Calculated properties

[HSEsol] Tl24Zn7GeCl40 (I-4m2): unit cell volume (Z = 2) = 3972 Å³
[r2SCAN+rVV10] orthorhombic Sr3Cu2AuAs3 (Cmcm): unit cell volume (Z = 4) = 820.1 Å³, volume per atom = 22.78 Å³